At the r2SCAN+rVV10 level, BiMgO2Cl [Amm2] shows a total spin moment of 0.00 μB/formula unit.